When a dilute In solute in MnCoP [Pnma] is calculated with r²SCAN (remark: it replaces P), the heat of solution at saturation is 2.19 eV and the change of volume is 15.2 Å³ per solute atom.
We ran r²SCAN on a dilute Mn dopant in Zr₅Sb₃S [P6₃/mcm] (remark: it replaces Zr) and found that its heat of solution at saturation is 0.55 eV, its change of volume is -3.6 Å³ per solute atom and its solute moment is 4.0 μB.
When a dilute Sr dopant in thallium europium sulfide TlEuS₂ [R3̄m] is calculated with r2SCAN+rVV10 (remark: it replaces Tl), the heat of solution at saturation is -0.33 eV and the change of volume is -1.0 Å³ per solute atom.
We ran r²SCAN on a dilute Zr solute in Heusler Co2MnSi [Fm-3m] (remark: it replaces Mn) and found that its heat of solution at saturation is 1.04 eV, its change of volume is 9.9 Å³ per solute atom and its solute moment is -0.2 μB.
When a dilute Pt dopant in orthorhombic ditungsten carbide is calculated with r²SCAN (remark: it replaces W), the heat of solution at saturation is 2.10 eV and the change of volume is 1.7 Å³ per solute atom.
When a dilute Si dopant in Ni₃N (nickel nitride) [P6₃22] is calculated with r²SCAN (remark: it replaces Ni), the heat of solution at saturation is 3.25 eV and the change of volume is 1.1 Å³ per solute atom.
When a dilute Ti dopant in iron cobalt silicide FeCoSi [Pnma] is calculated with r²SCAN (remark: it replaces Fe), the heat of solution at saturation is 0.48 eV and the change of volume is 2.3 Å³ per solute atom.
When dilute Sr_Ta in δ-tantalum nitride is calculated with r²SCAN, the heat of solution at saturation is -0.49 eV and the change of volume is 14.8 Å³ per solute atom.
When a dilute Zr solute in HfTe5 [Cmcm] is calculated with r2SCAN+rVV10 (remark: it replaces Hf), the heat of solution at saturation is 0.01 eV and the change of volume is 0.8 Å³ per solute atom.
When a dilute Ge dopant in titanium aluminum oxide Ti₂AlO [P6₃/mmc] is calculated with r²SCAN (remark: it replaces Al), the heat of solution at saturation is 0.53 eV and the change of volume is -1.7 Å³ per solute atom.
When a dilute P dopant in L10 platinum manganese is calculated with r²SCAN (remark: it replaces Mn), the heat of solution at saturation is 2.26 eV and the change of volume is 1.1 Å³ per solute atom.
We ran r²SCAN on a dilute Te dopant in eta-Ta₂N₃ (remark: it replaces Ta; Another defect let the crystal relax to a form that is 3 meV per atom lower, so the crystal may be unstable, though in a metal so small a gain may come from the sampling of k-points) and found that its heat of solution at saturation is 5.84 eV and its change of volume is 7.5 Å³ per solute atom.
We ran r²SCAN on dilute O_B in Ni₂B (dinickel boride) [I4/mcm] and found that its heat of solution at saturation is 5.05 eV and its change of volume is 4.0 Å³ per solute atom.